DFT results

[vdW-DF3-opt2] Magnéli phase W10O29: unit cell volume = 1087 Å³, number of atoms in the cell = 78
[DFT (PBEsol)] Ti4WIr3 [I4/mmm]: unit cell volume = 235.2 Å³, number of atoms in the cell = 16, volume per atom = 14.70 Å³
[WC] Sr2HgGe [I4/mmm]: unit cell volume (Z = 2) = 230.7 Å³, volume per atom = 28.84 Å³
[DFT (PBE)] AlSb: unit cell volume (8 atoms) = 242.0 Å³
[AM05] Cd2AgZn [P4mm]: unit cell volume (4 atoms) = 71.42 Å³, volume per atom = 17.86 Å³
[r²SCAN+D4] P3N5H4Br6 [P1]: unit cell volume = 368.1 Å³, number of formula units Z = 1
[MACE-MPA-0 (machine-learned potential)] LiAuSb [P4/nmm]: unit cell volume = 138.5 Å³, number of atoms in the cell = 6
[SCAN+rVV10] CsAcTe2 [P63/mmc]: unit cell volume (Z = 2) = 364.2 Å³, volume per atom = 45.52 Å³
[r2SCAN meta-GGA] Ni2B [P63/mmc]: unit cell volume = 54.49 Å³, number of atoms in the cell = 6
[r2SCAN meta-GGA] TiO2(H): unit cell volume = 307.7 Å³, number of atoms in the cell = 24
[r2SCAN meta-GGA] Ruddlesden-Popper Sr3Hf2O7 [Cmc21]: unit cell volume = 699.4 Å³, number of atoms in the cell = 48, volume per atom = 14.57 Å³
[r²SCAN+rVV10] Cs2AgBr3Cl [Amm2]: unit cell volume (Z = 2) = 564.2 Å³, volume per atom = 40.30 Å³
[r²SCAN+D3(BJ)] Sn2S3Se [C2/m]: unit cell volume = 579.6 Å³, number of atoms in the cell = 24
[SevenNet-l3i5 (machine-learned potential)] AgCrS2 [R3m]: unit cell volume (hexagonal axes) = 221.7 Å³, number of atoms in the cell = 12
[DFT (PBE)] Sn3Si [P-4m2]: unit cell volume = 127.8 Å³, number of atoms in the cell = 4, volume per atom = 31.95 Å³
[HSE06 hybrid DFT] InGa6As7 [R3]: unit cell volume (hexagonal axes, Z = 3) = 993.7 Å³
[PBE+U] Na2FeAlF7 [Imma]: unit cell volume (44 atoms) = 563.2 Å³
[SevenNet-l3i5 (machine-learned potential)] Mg3HgO4 [Cmmm]: unit cell volume = 180.0 Å³, number of atoms in the cell = 16
[r²SCAN+rVV10] Li2Sn2S3 [C2/m]: unit cell volume = 298.6 Å³, number of formula units Z = 2
[r2SCAN meta-GGA] PaSbO5 [C2/c]: unit cell volume (28 atoms) = 396.8 Å³, volume per atom = 14.17 Å³
[DFT (PBEsol)] In2GaAlSb4 [R3m]: unit cell volume (hexagonal axes) = 762.7 Å³, number of formula units Z = 3, volume per atom = 31.78 Å³
[HSE06 hybrid DFT] Co2Sn3 [P-3m1]: unit cell volume (Z = 1) = 85.89 Å³
[DFT-LDA] wurtzite-derived Mg2SbN3 [Cmc21]: unit cell volume (24 atoms) = 313.6 Å³
[r²SCAN+U+rVV10] MgSbO(PO4) [C2/c]: unit cell volume = 764.2 Å³, number of atoms in the cell = 64
[r²SCAN+rVV10] W2SSe3 [Pmn21]: unit cell volume = 240.7 Å³, number of formula units Z = 2
[r2SCAN meta-GGA] SrMnGa3 [Pm-3m]: unit cell volume = 105.8 Å³, number of formula units Z = 1
[SOGGA] Sn7Ge7Si2 [P3m1]: unit cell volume (16 atoms) = 432.7 Å³, volume per atom = 27.04 Å³
[r2SCAN meta-GGA] IrCu4Al5 [P4/m]: unit cell volume (10 atoms) = 130.1 Å³
[DFT-LDA] GaAs: unit cell volume = 177.7 Å³, number of atoms in the cell = 8, volume per atom = 22.21 Å³
[r²SCAN+U] CdMn2O3 [Imm2]: unit cell volume (12 atoms) = 170.8 Å³
[SevenNet-0 (machine-learned potential)] Co5AgCu [I4mm]: unit cell volume = 170.3 Å³, number of formula units Z = 2, volume per atom = 12.17 Å³
[r2SCAN meta-GGA] Co2NiGe [I4/mmm]: unit cell volume = 90.80 Å³, number of formula units Z = 2